First-principles data

| Crystal | Space group | System | Theory | Remark | Result |
|---|---|---|---|---|---|
| scandium monoxide (ScO) | R-3m | - | PBEsol | doubtful | calculated occupied-unoccupied gap 0.026 eV |
| Cd1 O3 Zn2(010) | Imm2 | - | r2SCAN | - | surface energy per unit area 1.1 J m-2 |
| CuAu2F8 | P21/c | at 300 K | r2SCAN | - | phonon frequency at 50% of cumulative κ<sub>lat</sub> (grain size 100 nm) 41 cm⁻¹; phonon frequency at 90% of cumulative κ<sub>lat</sub> (grain size 100 nm) 122 cm⁻¹ |
| a-HfSiO<sub>4</sub> with a largely disordered MgPt overlayer | - | - | r²SCAN with HSE06 band edges | a learned potential made the glass; doubtful | Schottky barrier Φ<sub>p</sub> 4.966 eV |
| As2 Mg2 Sr1 | P-3m1 | - | r2SCAN | - | shear modulus G 40 GPa; elastic modulus 95 GPa |
| Eu1 I1 O2 Sb1 | Cmcm | - | r2SCAN | - | Bader volume averaged over Eu sites 19.8 Å³; Bader volume averaged over Sb sites 19.5 Å³; Bader volume averaged over O sites 14.1 Å³; Bader volume averaged over I sites 41.9 Å³ |
| Bi2 Si1 Zn1 | I-42d | - | r2SCAN | without LO-TO splitting | highest phonon wavenumber at q = 0 (without LO–TO splitting) 305 cm⁻¹ |
| As1 Sb1 Te3 | C2/m | - | r²SCAN shifted to the HSE06 gap+SOC | - | n<sub>∞</sub> 5.92; electronic dielectric constant 35.0; real part of the complex refractive index at 589 nm 4.84; long-wavelength birefringence 1.866; refractive-index anisotropy at 589 nm 1.636; photon energy hν at the 1 per micron onset of direct absorption 0.51 eV |
| Ge2 Ir1 Tb1 | Immm | - | r2SCAN | - | product of resistivity and electron mean free path along the least favourable axis 53.1 ×10⁻¹⁶ Ω m² |
| K2 O6 Sn1 Ta1 | Fm-3m | - | r2SCAN | - | near-Fermi-level density of states (DOS, window half-width ≈ 0.4 eV) 0.498 states/eV per atom |
| selenium monosulfide (SeS) | P1 | p-type carriers | r²SCAN+SOC | - | thermopower at 300 K for a doping level of 1e+18 cm⁻³ 571 μV K⁻¹; thermopower at 300 K for a doping level of 1e+19 cm⁻³ 374 μV K⁻¹; thermopower at 300 K for a doping level of 1e+20 cm⁻³ 187 μV K⁻¹; thermopower at 300 K for a doping level of 1e+21 cm⁻³ 62 μV K⁻¹ |
| Nb2 O7 U1 | Cmcm | - | r²SCAN+U | - | saturation magnetic polarisation J<sub>s</sub> 0.18 T; spin polarisation P(E<sub>F</sub>) 50 % |
| lithium tantalate (LiTaO<sub>3</sub>) | - | interstitial nickel (Ni<sub>i</sub>) diffusion, rhombohedral, net charge 0 | RPA+ on r²SCAN's orbitals | this method missed its lab check | ΔE<sub>m</sub> for migration in the (0 0 1) plane 0.59 eV |
| B1 Ba1 Cu1 Se3 | C2/m | - | SevenNet-l3i5 (machine-learned potential) | - | volume 25 Å³ per atom |
| C<sub>8</sub>H<sub>9</sub>N<sub>3</sub>O<sub>2</sub> | P-1 | - | r²SCAN+rVV10 | - | distance to the convex hull 256 meV/atom; E<sub>coh</sub> 4.85 eV/atom; density ρ 1.56 g/cm^3 |
| Bi1 S1 Sc2 | R-3m | - | the Boltzmann equation for a metal (r²SCAN, scaled by Ziman's formula, with PBEsol's spin-orbit correction) | - | electrical resistivity due to phonon scattering at 77 K in the Ziman approximation, using r2SCAN with any correction for spin-orbit interaction 8.59 μΩ cm |
| manganese sulfite (MnSO<sub>3</sub>) | P2<sub>1</sub>/c | - | r²SCAN+U | - | electron effective mass along the b axis 3.5 m_e; conduction-band effective mass along the [101] axis 11 m_e; effective electron mass at 24° to the [10−1] direction 24 m_e |
| MgTaPt2 | Pmm2 | - | r2SCAN | - | Ta quadrupolar coupling constant C<sub>Q</sub> (absolute value) 1009 MHz; highest Ta NQR frequency 216 MHz |
| Ta1 Te4 Ti1 | P2/m | - | r²SCAN+rVV10 | - | formation energy from the elements -0.6 eV/atom |
| In8Sn | I4/mmm | - | r2SCAN | - | average In Bader charge 0.02 e; average Sn Bader charge -0.18 e |
| Mg1 Se3 Sr2 | Immm | - | PET-OMat-S (machine-learned potential) | - | volume 28 Å³ per atom |
| WLi6 | Fm-3m | - | PET-OMAD-S (machine-learned potential) | - | lowest zone-center optical phonon frequency (negative if imaginary) -137.3 cm⁻¹ |
| As1 B1 O5 Pb1 | P3<sub>1</sub> | p-type carriers | HSE06+SOC | - | thermopower at 300 K for a doping level of 1e+18 cm⁻³ 690 μV K⁻¹; thermopower at 300 K for a doping level of 1e+19 cm⁻³ 492 μV K⁻¹; thermopower at 300 K for a doping level of 1e+20 cm⁻³ 293 μV K⁻¹; thermopower at 300 K for a doping level of 1e+21 cm⁻³ 96 μV K⁻¹ |
| half-Heusler titanium cobalt antimonide | - | Te<sub>Sb</sub> center | r²SCAN with HSE06 band edges | further charges may be stable | transition level ε(+/0) measured from the VBM 1.37 eV; transition level ε(+/0) measured down from the CBM 0.03 eV |